Within r²SCAN, Pd2GeAs (space group Pmc21) is found to have an interband part of Im ε(ω) at a photon energy of 0.5 eV of 83, an interband part of Im ε(ω) at a photon energy of 0.75 eV of 62, an interband part of Im ε(ω) at a photon energy of 1 eV of 40, an interband part of Im ε(ω) at a photon energy of 1.25 eV of 34, an interband part of Im ε(ω) at a photon energy of 1.5 eV of 22 and an interband part of Im ε(ω) at a photon energy of 2 eV of 17.
Within r²SCAN, Sr3Zn4Sn4 (space group Immm) is found to have an interband part of Im ε(ω) at a photon energy of 0.5 eV of 15, an interband part of Im ε(ω) at a photon energy of 0.75 eV of 13, an interband part of Im ε(ω) at a photon energy of 1 eV of 13, an interband part of Im ε(ω) at a photon energy of 1.25 eV of 12, an interband part of Im ε(ω) at a photon energy of 1.5 eV of 15 and an interband part of Im ε(ω) at a photon energy of 2 eV of 25.
Ca3Rh4Ge4 (space group I-43m) was studied in r²SCAN, where its interband part of Im ε(ω) at a photon energy of 0.5 eV equals 69, its interband part of Im ε(ω) at a photon energy of 0.75 eV equals 52, its interband part of Im ε(ω) at a photon energy of 1 eV equals 38, its interband part of Im ε(ω) at a photon energy of 1.25 eV equals 18, its interband part of Im ε(ω) at a photon energy of 1.5 eV equals 13 and its interband part of Im ε(ω) at a photon energy of 2 eV equals 13.
Sc2MgZrRh4 (space group R-3m) was studied in r²SCAN, where its interband part of Im ε(ω) at a photon energy of 3 eV equals 11 and its interband part of Im ε(ω) at a photon energy of 5 eV equals 13.
Within r²SCAN, PtCuZn3Sn2 (space group P63/mmc) is found to have an interband part of Im ε(ω) at a photon energy of 3 eV of 12 and an interband part of Im ε(ω) at a photon energy of 5 eV of 6.5.
ScTiRhIr (space group F-43m) was studied in r²SCAN, where its interband part of Im ε(ω) at a photon energy of 3 eV equals 15 and its interband part of Im ε(ω) at a photon energy of 5 eV equals 14.
Within r²SCAN, LaYSc2 (space group Fm-3m) is found to have an interband part of Im ε(ω) at a photon energy of 0.5 eV of 43, an interband part of Im ε(ω) at a photon energy of 0.75 eV of 44, an interband part of Im ε(ω) at a photon energy of 1 eV of 43, an interband part of Im ε(ω) at a photon energy of 1.25 eV of 30, an interband part of Im ε(ω) at a photon energy of 1.5 eV of 15 and an interband part of Im ε(ω) at a photon energy of 2 eV of 12.
Ti3AuC (space group Cmcm) was studied in r²SCAN, where its interband part of Im ε(ω) at a photon energy of 3 eV equals 12 and its interband part of Im ε(ω) at a photon energy of 5 eV equals 8.8.
Within r²SCAN, Ni7AlSi2 (space group I4/mmm) is found to have an interband part of Im ε(ω) at a photon energy of 3 eV of 10 and an interband part of Im ε(ω) at a photon energy of 5 eV of 6.8.
Ni3RuAl4 (space group P4/mmm) was studied in r²SCAN, where its interband part of Im ε(ω) at a photon energy of 0.5 eV equals 50, its interband part of Im ε(ω) at a photon energy of 0.75 eV equals 34, its interband part of Im ε(ω) at a photon energy of 1 eV equals 29, its interband part of Im ε(ω) at a photon energy of 1.25 eV equals 19, its interband part of Im ε(ω) at a photon energy of 1.5 eV equals 12 and its interband part of Im ε(ω) at a photon energy of 2 eV equals 14.
Ca3Pd3Tl2Pb (space group Amm2) was studied in r²SCAN, where its interband part of Im ε(ω) at a photon energy of 3 eV equals 7.6 and its interband part of Im ε(ω) at a photon energy of 5 eV equals 4.5.
SrAl8 (space group I4/mmm) was studied in r²SCAN, where its interband part of Im ε(ω) at a photon energy of 0.5 eV equals 163, its interband part of Im ε(ω) at a photon energy of 0.75 eV equals 96, its interband part of Im ε(ω) at a photon energy of 1 eV equals 74, its interband part of Im ε(ω) at a photon energy of 1.25 eV equals 56, its interband part of Im ε(ω) at a photon energy of 1.5 eV equals 49 and its interband part of Im ε(ω) at a photon energy of 2 eV equals 34.